GGA-PBE predicts that Mg4CdO5 (R-3m) has a unit cell volume (hexagonal axes) of 311.5 Å³ and a number of atoms in the cell of 30.

r2SCAN meta-GGA gives C1 Fe1 Pd3 (#166) a conventional cell volume (hexagonal axes, Z = 12) of 826.8 Å³ and a volume per atom of 13.78 Å³.

DFT-LDA predicts that C6 Ge1 Si3 (#160) has a cell volume V (hexagonal axes) of 289.5 Å³ and a number of formula units Z of 3.

HSE06 hybrid DFT gives Cu3PSSe3 (Cm) a unit cell volume of 318.7 Å³ and a number of atoms in the cell of 16.